Simulation summary

With r2SCAN meta-GGA, we obtain for CuPt4La2Ge3 (P-4m2, tetragonal) a 3d orbital population per Cu atom (occupied states) of 9.7, a band center ε_3d − E_F of occupied Cu states of -2.70 eV, a 4s orbital population per Ge atom (occupied states) of 1.4, a band center ε_4s − E_F of occupied Ge states of -9.21 eV, a 4p orbital population per Ge atom (occupied states) of 2.9 and a band center ε_4p − E_F of occupied Ge states of -3.72 eV. With r2SCAN meta-GGA, we obtain for HgGaPaO5 (C2/c) a 5d orbital population per Hg atom (occupied states) of 9.8, a mercury 5d band centre (filled states only, valence band top at zero) of -5.20 eV, a 4s orbital population per Ga atom (occupied states) of 0.5, a gallium 4s band centre (filled states only, valence band top at zero) of -5.77 eV, a 4p orbital population per Ga atom (occupied states) of 0.7 and a gallium 4p band centre (filled states only, valence band top at zero) of -3.02 eV. Calculations on LaCuAl11 (C2/m) with r2SCAN meta-GGA yield a 3p orbital population per Al atom (occupied states) of 2.1 and a band center ε_3p − E_F of occupied Al states of -4.21 eV. Calculations on V2Pt9Au (P4/mmm) with r2SCAN meta-GGA yield a 3d orbital population per V atom (occupied states) of 3.7, a band center ε_3d − E_F of occupied V states of -2.37 eV, a 5d orbital population per Pt atom (occupied states) of 8.9, a band center ε_5d − E_F of occupied Pt states of -3.65 eV, a 5d orbital population per Au atom (occupied states) of 9.7 and a band center ε_5d − E_F of occupied Au states of -4.43 eV. Calculations on Al2Ir2NiVTi2 (P-4m2, tetragonal) with r2SCAN meta-GGA yield a 3d orbital population per Ti atom (occupied states) of 2.9, a titanium 3d band centre (filled states only, valence band top at zero) of -2.63 eV, a 3d orbital population per V atom (occupied states) of 3.9, a vanadium 3d band centre (filled states only, valence band top at zero) of -1.86 eV, a 3d orbital population per Ni atom (occupied states) of 8.8 and a nickel 3d band centre (filled states only, valence band top at zero) of -2.52 eV. With r2SCAN meta-GGA, we obtain for Ga4Zn3IrSr2 (P-4m2, tetragonal) a 4p orbital population per Ga atom (occupied states) of 2.8 and a band center ε_4p − E_F of occupied Ga states of -2.75 eV. With r2SCAN+rVV10, we obtain for CoIrBi6 (C2/m) a 6p orbital population per Bi atom (occupied states) of 3.2 and a band center ε_6p − E_F of occupied Bi states of -2.72 eV. Calculations on Pd5Zn2In (I4/mmm) with r2SCAN meta-GGA yield a 4d orbital population per Pd atom (occupied states) of 9.5, a band center ε_4d − E_F of occupied Pd states of -2.93 eV, a 3d orbital population per Zn atom (occupied states) of 10, a band center ε_3d − E_F of occupied Zn states of -7.39 eV, a 5s orbital population per In atom (occupied states) of 1.2 and a band center ε_5s − E_F of occupied In states of -6.08 eV. Calculations on YbRu2Si2 (I4/mmm) with r2SCAN meta-GGA yield a 5d orbital population per Yb atom (occupied states) of 1.8, a band center ε_5d − E_F of occupied Yb states of -3.93 eV, a 4f orbital population per Yb atom (occupied states) of 13.6, a band center ε_4f − E_F of occupied Yb states of -0.72 eV, a 4d orbital population per Ru atom (occupied states) of 7.5 and a band center ε_4d − E_F of occupied Ru states of -2.45 eV. Calculations on AlGaNi2 (P4/mmm, tetragonal) with r2SCAN meta-GGA yield a 3p orbital population per Al atom (occupied states) of 2.4 and a band center ε_3p − E_F of occupied Al states of -4.67 eV. With r2SCAN+U, we obtain for beta-Co2As2O7 (C2/m) a 2p orbital population per O atom (occupied states) of 5.1 and an oxygen 2p band centre (filled states only, valence band top at zero) of -3.35 eV. Calculations on UCdSr2O6 (P21/c, monoclinic) with r2SCAN meta-GGA yield a 4d orbital population per Cd atom (occupied states) of 9.9, a cadmium 4d band centre (filled states only, valence band top at zero) of -6.45 eV, a 6d orbital population per U atom (occupied states) of 1.8, a uranium 6d band centre (filled states only, valence band top at zero) of -3.11 eV, a 5f orbital population per U atom (occupied states) of 2.5 and a uranium 5f band centre (filled states only, valence band top at zero) of -1.85 eV. Calculations on SnAcCsS3 (P21/m, monoclinic) with r2SCAN+rVV10 yield a 5p orbital population per Cs atom (occupied states) of 6.0, a cesium 5p band centre (filled states only, valence band top at zero) of -8.41 eV, a 6d orbital population per Ac atom (occupied states) of 1.7, a 5f orbital population per Ac atom (occupied states) of 0.5, an actinium 5f band centre (filled states only, valence band top at zero) of -2.54 eV and a 5s orbital population per Sn atom (occupied states) of 1.6. Calculations on PbTlCaNa (F-43m, cubic) with r2SCAN meta-GGA yield a 6s orbital population per Tl atom (occupied states) of 1.8, a band center ε_6s − E_F of occupied Tl states of -6.49 eV, a 6p orbital population per Tl atom (occupied states) of 2.1, a band center ε_6p − E_F of occupied Tl states of -1.71 eV, a 6s orbital population per Pb atom (occupied states) of 1.7 and a band center ε_6s − E_F of occupied Pb states of -8.33 eV. With r2SCAN meta-GGA, we obtain for ZnIr5 (P4/mmm, tetragonal) a 5d orbital population per Ir atom (occupied states) of 7.9, a band center ε_5d − E_F of occupied Ir states of -3.81 eV, a 3d orbital population per Zn atom (occupied states) of 10 and a band center ε_3d − E_F of occupied Zn states of -7.37 eV. With r2SCAN+rVV10, we obtain for C5H9N5S (P21/c, monoclinic) a 3p orbital population per S atom (occupied states) of 3.9 and a sulfur 3p band centre (filled states only, valence band top at zero) of -2.99 eV. Calculations on Cu2ScLaAs4 (P4mm, tetragonal) with r2SCAN meta-GGA yield a 5d orbital population per La atom (occupied states) of 2.2, a 4f orbital population per La atom (occupied states) of 0.2, a band center ε_4f − E_F of occupied La states of -1.76 eV, a 3d orbital population per Sc atom (occupied states) of 1.9, a band center ε_3d − E_F of occupied Sc states of -2.35 eV and a 3d orbital population per Cu atom (occupied states) of 9.7. Calculations on Pt2CoAl (I4/mmm) with r2SCAN meta-GGA yield a 5d orbital population per Pt atom (occupied states) of 9.0, a band center ε_5d − E_F of occupied Pt states of -4.02 eV, a 3d orbital population per Co atom (occupied states) of 7.7, a band center ε_3d − E_F of occupied Co states of -2.37 eV, a 3p orbital population per Al atom (occupied states) of 2.4 and a band center ε_3p − E_F of occupied Al states of -4.63 eV. Calculations on GaTi2Zr (P4/mmm, tetragonal) with r2SCAN meta-GGA yield a 4d orbital population per Zr atom (occupied states) of 3.3, a band center ε_4d − E_F of occupied Zr states of -1.81 eV, a 3d orbital population per Ti atom (occupied states) of 2.8, a band center ε_3d − E_F of occupied Ti states of -1.50 eV, a 4s orbital population per Ga atom (occupied states) of 1.2 and a band center ε_4s − E_F of occupied Ga states of -7.05 eV. Calculations on Wadsley–Roth Nb9O25P (I-4, tetragonal) with r2SCAN meta-GGA yield a 4d orbital population per Nb atom (occupied states) of 2.5, a niobium 4d band centre (filled states only, valence band top at zero) of -3.74 eV, a 3p orbital population per P atom (occupied states) of 1.0, a phosphorus 3p band centre (filled states only, valence band top at zero) of -5.31 eV, a 2p orbital population per O atom (occupied states) of 4.8 and an oxygen 2p band centre (filled states only, valence band top at zero) of -2.48 eV. With r2SCAN+rVV10, we obtain for RuTlNaCl6 (C2, monoclinic) a 6s orbital population per Tl atom (occupied states) of 1.9, a thallium 6s band centre (filled states only, valence band top at zero) of -3.50 eV, a 6p orbital population per Tl atom (occupied states) of 0.8, a 4d orbital population per Ru atom (occupied states) of 6.3, a ruthenium 4d band centre (filled states only, valence band top at zero) of -3.37 eV and a 3p orbital population per Cl atom (occupied states) of 5.4. Calculations on WNa2Te4O12 (C2/c, monoclinic) with r2SCAN meta-GGA yield a 2p orbital population per O atom (occupied states) of 5.0 and an oxygen 2p band centre (filled states only, valence band top at zero) of -2.73 eV. With r2SCAN meta-GGA, we obtain for KNiAu3C6N6 (P312, trigonal) a 3p orbital population per K atom (occupied states) of 6.0, a potassium 3p band centre (filled states only, valence band top at zero) of -12.64 eV, a 3d orbital population per Ni atom (occupied states) of 8.2, a nickel 3d band centre (filled states only, valence band top at zero) of -2.01 eV, a 5d orbital population per Au atom (occupied states) of 9.5 and a gold 5d band centre (filled states only, valence band top at zero) of -2.80 eV. With r2SCAN+rVV10, we obtain for C15H12F3N3 (P-1, triclinic) a 2p orbital population per C atom (occupied states) of 2.7, a carbon 2p band centre (filled states only, valence band top at zero) of -5.08 eV, a 1s orbital population per H atom (occupied states) of 0.7, a hydrogen 1s band centre (filled states only, valence band top at zero) of -5.51 eV, a 2p orbital population per N atom (occupied states) of 3.3 and a nitrogen 2p band centre (filled states only, valence band top at zero) of -4.73 eV. Calculations on AgSbSiO5 (Pnna, orthorhombic) with r2SCAN meta-GGA yield a 3p orbital population per Si atom (occupied states) of 0.9, a silicon 3p band centre (filled states only, valence band top at zero) of -4.76 eV, a 2p orbital population per O atom (occupied states) of 5.1 and an oxygen 2p band centre (filled states only, valence band top at zero) of -3.13 eV. With r2SCAN meta-GGA, we obtain for Pt2BaGeSb (P21/m, monoclinic) a 4p orbital population per Ge atom (occupied states) of 3.0, a band center ε_4p − E_F of occupied Ge states of -3.12 eV, a 5s orbital population per Sb atom (occupied states) of 1.7, a band center ε_5s − E_F of occupied Sb states of -9.87 eV, a 5p orbital population per Sb atom (occupied states) of 3.6 and a band center ε_5p − E_F of occupied Sb states of -3.70 eV. Calculations on Co4CdO8 (C2/m, monoclinic) with r2SCAN+U yield a 4d orbital population per Cd atom (occupied states) of 9.9, a cadmium 4d band centre (filled states only, valence band top at zero) of -6.93 eV, a 3d orbital population per Co atom (occupied states) of 7.0, a cobalt 3d band centre (filled states only, valence band top at zero) of -2.83 eV, a 2p orbital population per O atom (occupied states) of 4.9 and an oxygen 2p band centre (filled states only, valence band top at zero) of -3.26 eV. Calculations on Rh3Ba2O8 (C2/m, monoclinic) with r2SCAN meta-GGA yield a 5p orbital population per Ba atom (occupied states) of 5.8, a barium 5p band centre (filled states only, valence band top at zero) of -11.61 eV, a 4d orbital population per Rh atom (occupied states) of 7.0, a rhodium 4d band centre (filled states only, valence band top at zero) of -3.21 eV, a 2p orbital population per O atom (occupied states) of 5.0 and an oxygen 2p band centre (filled states only, valence band top at zero) of -3.71 eV. Calculations on CoNiGeO4 (Imma, orthorhombic) with r2SCAN+U yield a 3d orbital population per Ni atom (occupied states) of 8.2, a nickel 3d band centre (filled states only, valence band top at zero) of -3.08 eV, a 3d orbital population per Co atom (occupied states) of 7.2, a cobalt 3d band centre (filled states only, valence band top at zero) of -2.58 eV, a 4s orbital population per Ge atom (occupied states) of 0.6 and a germanium 4s band centre (filled states only, valence band top at zero) of -8.41 eV.